Computed values

Y3RhPd2Sn3 [P-62m] by r²SCAN → ΔE_hull 0.0 meV/atom, cohesive energy E_c 4.97 eV atom⁻¹, DOS at E_F 0.38 per eV per atom, γ_bare 8.10 mJ/(mol K²), density 8.09 g/cm³, formation enthalpy with spin-orbit coupling -0.995 eV atom⁻¹
PtIn with 2/10 substitution of In atoms by Al by r²SCAN → volume change on formation from the elements -8.16 %, formation energy (E_form) -0.6669 eV/atom, reaction energy for formation from competing phases 0.0287 eV/atom
Pd13S2 [P-1, no. 2] by r²SCAN → ΔE_hull 41 meV/atom, cohesive energy E_c 4.05 eV atom⁻¹, DOS at E_F 0.57 per eV per atom, γ_bare 20.2 mJ/(mol K²), density 10.42 g/cm³
Zr5Ge4 [P41212, no. 92] by r²SCAN, harmonic, at constant volume → molar heat capacity at constant volume at 298 K (harmonic, r²SCAN) 210.6 J/(mol K)